* InNiPtSc (No. 216): r2SCAN unscreened plasma energy of free electrons 4.27 eV, least unscreened plasma energy over polarisations 4.01 eV, lowest plasmon 13.24 eV, plasmonic quality −ε1/ε2 at 633 nm 0.31, sunlight absorbed by an opaque piece 40 %, daylight through a 10 nm film 38 %